DFT results

Within HSE06 with spin–orbit coupling, holes in AgAuTeSe3 (space group P21/m) is found to have a maximum S²σ/τ at 300 K of 4.9 ×10¹⁰ W/(m K² s), a maximum S²σ/τ at 600 K of 14 ×10¹⁰ W/(m K² s) and a maximum S²σ/τ at 900 K of 25 ×10¹⁰ W/(m K² s).

Within r2SCAN with spin–orbit coupling, hole transport in La2Ru3Ge5 (space group Ibam, No. 72) (remark: The undoped crystal's own electrons and holes change the coefficient by 10 μV/K or more up to 10²¹ per cm³ at 300 K, up to 10²¹ at 600 K and up to 10²¹ at 900 K, and the second set's often at heavier doping and lower temperature too. Those values hang on the overlap, and on giving electrons and holes the same relaxation time. HSE06 gives these bands no gap) is found to have a maximum S²σ/τ at 300 K of 5.1 ×10¹⁰ W/(m K² s), a maximum S²σ/τ at 600 K of 3.0 ×10¹⁰ W/(m K² s) and a maximum S²σ/τ at 900 K of 0.96 ×10¹⁰ W/(m K² s).

Hole transport in samarium oxybromide (space group P4/nmm, No. 129) was studied in HSE, where its maximum S²σ/τ at 300 K equals 20 ×10¹⁰ W/(m K² s), its maximum S²σ/τ at 600 K equals 44 ×10¹⁰ W/(m K² s) and its maximum S²σ/τ at 900 K equals 63 ×10¹⁰ W/(m K² s).

Within HSE06 with spin–orbit coupling, electrons in Zn6VO4(PO4)3 (space group P1) (remark: The electrons are so heavy that they may hop rather than move in bands, which the calculation assumes) is found to have a maximum S²σ/τ at 300 K of 4.8 ×10¹⁰ W/(m K² s), a maximum S²σ/τ at 600 K of 4.5 ×10¹⁰ W/(m K² s) and a maximum S²σ/τ at 900 K of 3.7 ×10¹⁰ W/(m K² s).

Within HSE06 with spin–orbit coupling, n-type carriers in ordered Mg0.5Zn0.5Te (space group P-4m2, No. 115) is found to have a maximum power factor per unit relaxation time (PF/τ) for Seebeck magnitudes ≥ 100 μV/K at 300 K of 1.6 ×10¹⁰ W/(m K² s), a maximum power factor per unit relaxation time (PF/τ) for Seebeck magnitudes ≥ 100 μV/K at 600 K of 12 ×10¹⁰ W/(m K² s) and a maximum power factor per unit relaxation time (PF/τ) for Seebeck magnitudes ≥ 100 μV/K at 900 K of 33 ×10¹⁰ W/(m K² s).

Within r2SCAN with spin–orbit coupling, hole transport in ZrGe2O6 (space group C2/c, No. 15) is found to have a maximum S²σ/τ at 300 K of 9.8 ×10¹⁰ W/(m K² s), a maximum S²σ/τ at 600 K of 15 ×10¹⁰ W/(m K² s) and a maximum S²σ/τ at 900 K of 17 ×10¹⁰ W/(m K² s).

Hole transport in Cu2HfSe3 (space group C2/m, No. 12) was studied in r2SCAN with spin–orbit coupling (remark: The undoped crystal's own electrons and holes change the coefficient by 10 μV/K or more up to 10¹⁸ per cm³ at 600 K and up to 10¹⁹ at 900 K, and the second set's often at heavier doping and lower temperature too. Those values, of which some even have their sign reversed, hang on the gap, and on giving electrons and holes the same relaxation time. r2SCAN usually makes a gap too narrow), where its maximum S²σ/τ at 300 K equals 8.9 ×10¹⁰ W/(m K² s), its maximum S²σ/τ at 600 K equals 25 ×10¹⁰ W/(m K² s) and its maximum S²σ/τ at 900 K equals 39 ×10¹⁰ W/(m K² s).

Within r2SCAN with spin–orbit coupling, hole transport in Cu2CdSnTe3S (space group Cm, No. 8) (remark: The undoped crystal's own electrons and holes change the coefficient by 10 μV/K or more up to 10¹⁸ per cm³ at 300 K, up to 10¹⁹ at 600 K and up to 10²⁰ at 900 K, and the second set's often at heavier doping and lower temperature too. Those values, of which some even have their sign reversed, hang on the gap, and on giving electrons and holes the same relaxation time. r2SCAN usually makes a gap too narrow. HSE06 gives these bands a gap of 0.62 eV) is found to have a maximum power factor per unit relaxation time (PF/τ) for Seebeck magnitudes ≥ 100 μV/K at 300 K of 5.2 ×10¹⁰ W/(m K² s) and a maximum power factor per unit relaxation time (PF/τ) for Seebeck magnitudes ≥ 100 μV/K at 600 K of 24 ×10¹⁰ W/(m K² s).